Calculated properties

NiZn2Si [I-4m2, No. 119]
functional: DFT (PBEsol)
bulk modulus: 139 GPa

SiTeS [P2_1/c, No. 14]
functional: r²SCAN+rVV10
bulk modulus: 14 GPa

benitoite-type BaSi4O9
functional: r²SCAN+rVV10
bulk modulus: 150 GPa

Ca2V2O7 [P2_1/c, No. 14]
functional: r²SCAN+U
bulk modulus: 70 GPa

BaLaAuSi3 [Fmmm, No. 69]
functional: DFT (r2SCAN)
bulk modulus: 76 GPa

HfZrPtS6 [P3m1, No. 156]
functional: DFT-LDA
bulk modulus: 55 GPa

Sc3InSe [P2_1/m, No. 11]
functional: DFT (r2SCAN)
bulk modulus: 73 GPa

Ag2CuNTe4 [I-4]
functional: PET-MAD-S 1.6 (machine-learned potential)
remark: doubtful: it relaxed to a cell whose proportions differ from the given one's by over 8%
bulk modulus: 54 GPa